Formula; Space group; Method; Remark; Result
Cu2MgCl4; C2; PET-OMat-S+D3(BJ) (machine-learned potential); -; "volume of the unit cell 296.6 Å³; number of formula units Z 2; volume per atom 21.19 Å³"
iron monoxide; R-3m; DFT (PBEsol); -; "unit cell volume (hexagonal axes) 55.42 Å³; number of atoms in the cell 6"
MoLuO3; P-1; r2SCAN meta-GGA; -; "unit cell volume (20 atoms) 247.0 Å³; volume per atom 12.35 Å³"
MnCu2SbO4; P-3m1; r²SCAN+U; -; "volume of the conventional unit cell 110.7 Å³; number of atoms in the cell 8"
CoWZrSi2; I-4m2; AM05; -; "conventional cell volume 148.7 Å³; number of formula units Z 2"
Sc7S8; Fm-3m; r2SCAN meta-GGA; -; "conventional cell volume 1121 Å³; number of formula units Z 4"
rock-salt NbC; Fm-3m; r²SCAN+rVV10; -; "cell volume 89.60 Å³; number of formula units Z 4; volume per atom 11.20 Å³"
TiGe3C4; P3m1; PET-OMAD-S (machine-learned potential); -; "cell volume 97.55 Å³; number of atoms in the cell 8"
W4Se5Te3; P3m1; rVV10; -; "cell volume V 278.7 Å³; number of formula units Z 1; volume per atom 23.23 Å³"
Ta4Ba5O15; P-3m1; DFT-LDA; -; "unit cell volume (Z = 1) 328.6 Å³; volume per atom 13.69 Å³"
Pt5PdZn4; P4/mmm; PET-OMat-S (machine-learned potential); -; conventional cell volume (Z = 1) 147.9 Å³
RhAg7F12; R-3; r2SCAN meta-GGA; -; "cell volume (hexagonal axes) 892.2 Å³; number of atoms in the cell 60"
PdNiCr8; Cmmm; MACE-MPA-0 (machine-learned potential); -; "cell volume V 242.3 Å³; number of formula units Z 2; volume per atom 12.12 Å³"
CuAgSi2N2O2; Pm; HSE06 hybrid DFT; -; unit-cell volume (Z = 1) 104.9 Å³
WMn3O8; C2/m; DFT (PBE); doubtful; "unit cell volume 250.5 Å³; number of atoms in the cell 24"
Mg4Ga2BiSbN8; Pm; DFT (PBEsol); -; unit-cell volume (Z = 1) 212.1 Å³